According to r²SCAN, the La_{Ba} defect (next to 3 O) in barium iridium oxide Ba₆IrO₂ (C2/m) (1 of 18 replaced) has an energy of substitution of -0.72 eV.
According to r²SCAN, the Y_{Ta} defect in L21 TaCo₂Al (1 of 8 replaced) has an energy of substitution of 1.20 eV.
According to mBEEF, the W_{Ta} defect in hafnium zirconium tantalum germanide HfZrTa₂Ge₂ (I4mm) (1 of 10 replaced) (remark: doubtful: it includes the strain energy of another functional's geometry) has an energy of substitution of 0.34 eV.
At the r²SCAN level, the Br_{Te} defect (site 1 of 2) in LaYCu₂O₂Te₂ (P4mm) (1 of 8 replaced) shows an energy of substitution of 0.08 eV.
At the r²SCAN level, Hf substituting for Sc (next to 12 Al, 1 La and 3 Sc) in LaSc3Al8 (P3m1) (1 in 9) shows an energy of substitution of 0.20 eV.
At the HSE level, the Al_{Ni} defect (next to 1 Co, 1 Ge, 7 Ni and 4 Si) in CoNi₇Si₂Ge₂ (Pm) (1 of 14 replaced) shows an energy of substitution of 0.59 eV.
According to LDA, the Sb_{S} defect (site 1 of 2) in a sheet of zirconium titanium tin sulfide ZrTiSnS₆ (1 of 24 replaced) (remark: doubtful: it includes the strain energy of another functional's geometry) has an energy of substitution of 1.62 eV.
According to LDA, the Fe_{Cr} defect in lanthanum chromium carbide La₂Cr₂C₃ (C2/m) (1 of 8 replaced) (remark: doubtful: it includes the strain energy of another functional's geometry) has an energy of substitution of 0.17 eV.
According to GGA-PBEsol, Te substituting for Bi (site 1 of 2) in BiAs2S4 (P1) (1 in 4) has an energy of substitution of 1.56 eV.
At the optB86b-vdW level, Ge substituting for Cu in delafossite CuAlO2 (R-3m) (1 in 7) (remark: doubtful: it includes the strain energy of another functional's geometry) shows an energy of substitution of 0.89 eV.
According to optB88-vdW, the Ti_{Nb} defect in L10 NbIr (1 of 16 replaced) (remark: doubtful: it includes the strain energy of another functional's geometry) has an energy of substitution of -0.48 eV.
At the GGA-PBEsol level, P substituting for S in V2CS (R-3m) (1 in 7) shows an energy of substitution of 0.62 eV.
According to LDA, the Nb_{U} defect in uranium iron phosphide UFe₂P₂ (I4/mmm) (1 of 5 replaced) (remark: doubtful: it includes the strain energy of another functional's geometry) has an energy of substitution of 0.30 eV.
At the GGA-PBEsol level, Ti substituting for Mn in Sr2Mn2O5 (Pbam) (1 in 8) (remark: not the ground state) shows an energy of substitution of -3.69 eV.
At the rev-vdW-DF2 level, the Au_{Zn} defect (site 3 of 3) in ordered Hg₀.₄Zn₀.₆S (Cm) (1 of 9 replaced) (remark: doubtful: it includes the strain energy of another functional's geometry) shows an energy of substitution of 2.62 eV.
According to r²SCAN, the Ru_{Ir} defect (4-fold site) in Y-Ir-Pd-Ga compound Y₂Ir₃PdGa₄ (C222) (1 of 9 replaced) has an energy of substitution of 0.68 eV.
At the GGA-PBEsol level, the Mn_{Mo} defect in hafnium zirconium molybdenum carbide HfZr₂MoC₄ (R3m) (1 of 4 replaced) shows an energy of substitution of 1.24 eV.
According to PET-OMat-S (machine-learned potential), Ba substituting for Rb in Rb2PdAgF6 (I4/mmm) (1 in 6) has an energy of substitution of -2.90 eV.
According to r2SCAN+rVV10, Ir substituting for Zn in chalcopyrite ZnGeAs2 (I-42d) (1 in 8) (remark: doubtful) has an energy of substitution of 1.53 eV.
At the PET-MAD-S 1.6 (machine-learned potential) level, the Se_{Te} defect in Sr₂TeH₂ (I4/mmm) (1 of 9 replaced) shows an energy of substitution of -0.30 eV.
According to SevenNet-l3i5 (machine-learned potential), the Zr_{Yb} defect (20-fold site) in Yb-Cu-Al compound YbCuAl₂ (C2/m) (1 of 9 replaced) has an energy of substitution of 0.23 eV.
According to SevenNet-l3i5 (machine-learned potential), the Lu_{Sc} defect (site 2 of 2) in yttrium scandium indium nitride YSc₄In₃N₈ (P2/m) (1 of 12 replaced) has an energy of substitution of -0.07 eV.
According to HSE, the Ge_{Al} defect (site 2 of 3) in In₄Al₃P₃As₄ (Cm) (1 of 9 replaced) has an energy of substitution of 2.06 eV.
At the HSE level, La substituting for Ba in BaCa2Mg (C2/m) (1 in 8) shows an energy of substitution of -0.15 eV.
According to LDA, S substituting for O (site 2 of 3) in AgInSe2O8 (C2/m) (1 in 32) (remark: doubtful: it includes the strain energy of another functional's geometry) has an energy of substitution of 1.80 eV.
According to GGA-PBEsol, the W_{Ta} defect in tantalum nickel antimonide TaNi₉Sb₂ (P4/mmm) (1 of 4 replaced) has an energy of substitution of 1.36 eV.
According to GGA-PBEsol, Se substituting for P (6-fold site) in Mo2P3 (P-6m2) (1 in 21) has an energy of substitution of 1.64 eV.
At the r²SCAN level, the Lu_{Sc} defect in La-Sc-Zn compound LaSc₂Zn (P4/mmm) (1 of 16 replaced) shows an energy of substitution of 0.02 eV.
According to r²SCAN, the C_{As} defect (next to 3 As and 1 Fe) in iron arsenide FeAs₄ (C2/m) (1 of 24 replaced) has an energy of substitution of 3.20 eV.
At the GGA-PBEsol level, the Au_{Pb} defect (site 4 of 7) in Pb₇S₃SeTe₃ (Cm) (1 of 21 replaced) shows an energy of substitution of 2.09 eV.
At the SCAN+rVV10 level, Ni substituting for Nb in A15 Nb3Si (Pm-3n) (1 in 24) shows an energy of substitution of 0.02 eV.
According to HSE, K substituting for Sr in SrRh2B2N (I4/mmm) (1 in 5) (remark: doubtful: it includes the strain energy of another functional's geometry) has an energy of substitution of 2.76 eV.